Simulation summary

At the r²SCAN+rVV10 level, VMn₂S₄ (space group I4/mmm) shows a unit cell volume of 240.2 Å³ and a number of atoms in the cell of 14.

According to DFT-PBEsol, Zn₅CuAg₄ (space group P4/mmm) has a unit cell volume (10 atoms) of 145.9 Å³.

At the GFN1-xTB (tight binding) level, Ga₃ScO₆ (space group R3) shows a unit cell volume (hexagonal axes) of 302.3 Å³ and a number of atoms in the cell of 30.

At the DFT-r2SCAN level, MgCoNiSn (space group F-43m) shows a unit cell volume of 230.6 Å³ and a number of atoms in the cell of 16.